DFT results

compound  space group  system  lab value  theory  remark  result
ZrTiRu  Cmcm  -  -  r²SCAN  -  intraband plasma frequency 3.76 eV; Fermi-surface rms average of vF 3.47 ×10⁵ m/s; product of electrical resistivity ρ and carrier mean free path λ 13.4 ×10⁻¹⁶ Ω m²; minimum plasma frequency 2.98 eV; maximum plasma frequency 4.28 eV; resistivity–mean free path product along the best axis 10.3 ×10⁻¹⁶ Ω m²
ordered Mg0.75Cd0.25S  Cmmm  -  -  r²SCAN  -  V/N 18.3 Å³/atom
Mg4RhBi  C2/c  -  -  r²SCAN  -  interband contribution to ε2 at 3 eV 15; interband contribution to ε2 at 5 eV 4.5
LaTiO2N (lanthanum titanium oxynitride)  P21  -  -  r²SCAN  -  electron band mass 0.99 m0
film of P63/mmc YSF(10-10) on P4mm BaTiO3(110)  -  -  -  r²SCAN+rVV10 with HSE06 band edges  -  hole barrier from the film into the substrate 1.65 eV; electron barrier from the substrate into the film 1.90 eV
Y2MnZnC  P4/mmm  -  -  HSEsol  -  DOS within ~0.4 eV of EF 0.403 states/eV per atom; spin polarization near the Fermi level 35.23 %; largest on-site spin moment 3.640 μB
InS (indium monosulfide)  P63/mmc  -  -  r²SCAN + SOC  -  intrinsic a-axis conductivity per unit relaxation time (σa/τ) at T = 900 K 0.0013 ×10¹⁸ per Ω m s; ratio of c-axis electrical conductivity to relaxation time at 900 K without doping 0.0026 ×10¹⁸ per Ω m s
Ca4TiSi4O14·5H2O  P1  -  -  r²SCAN+rVV10  -  formation energy from the elements -2.39 eV/atom
Ta4NiIr7  C2/m  +2% (001) biaxial strain, out-of-plane dimension fixed  -  PET-OMat-S (machine-learned potential)  -  min. optical phonon freq. at Γ (imag. as negative) 36.23 cm⁻¹
K2ZrWN4  I-4  -  -  r²SCAN  -  average Bader volume of K 20.7 Å^3; average Bader volume of Zr 13.4 Å^3; average Bader volume of W 12.8 Å^3; average Bader volume of N 20.3 Å^3
BaIn2ZrF8  P2/m  -  -  r²SCAN  -  volumetric mass density 4.49 g/cm3
BiPa2S6  P-1  -  -  HSE06 with spin-orbit coupling  -  ΔEg (smallest vertical gap minus band gap, HSE06 with SOC) 0.11 eV; Eg(HSE06) − Eg(HSE06+SOC) -0.18 eV
SrCu4SbP2  P4/mmm  -  -  r²SCAN  -  density of states at the Fermi energy 0.31 per eV per atom
TiSnO4  I41md  O self-interstitial (O_i)  -  r²SCAN with HSE06 band edges  further charges may be stable  PL band width W(300 K) for hole capture by the -2 state 0.67 eV
A15 trichromium silicide  -  -  a = 4.555 Å (A15), density = 6.4 g/cm³  r²SCAN  -  unit-cell edge length a 4.480 Å; volumetric mass density 6.800 g/cm3; nearest-neighbor distance averaged over all atoms 2.306 Å; minimum distance from Si to its nearest neighbors 2.504 Å; maximum first-shell bond length around silicon 2.504 Å
CaGa2SnO6  R-3  -  -  r²SCAN  -  15 component of the elastic stiffness tensor in Voigt notation -12.9 GPa